First-principles data

SrW4O12 [Im-3m, No. 229] by r²SCAN+rVV10 → formation energy from the elements -2.52 eV atom⁻¹